Computed values

Q: What does r2SCAN+rVV10 give for PaCs$_{2}$I$_{4}$Br$_{2}$ [C2/m]?
A: The electric field gradient (EFG) V$_{zz}$ at cesium nuclei is -1.41 ×10²¹ V/m², the asymmetry parameter of the electric field gradient at Cs is 0.20, the magnitude of C$_{Q}$(Cs) is 0.117 MHz, the highest-frequency Cs NQR line is 0.025 MHz, the electric field gradient (EFG) V$_{zz}$ at iodine nuclei is 11.7 ×10²¹ V/m² and the asymmetry parameter of the electric field gradient at I is 0.53.